Computed values

Calculations on F6 K2 Mg1 Zn1 (Fm-3m, No. 225) with PET-MAD-S 1.6 (machine-learned potential) yield a conventional cell volume (40 atoms) of 515.3 Å³.

With r2SCAN, we obtain for Ge4 Pb1 Si2 Sn1 (I-4, No. 82) a volume of the unit cell (16 atoms) of 403.0 Å³.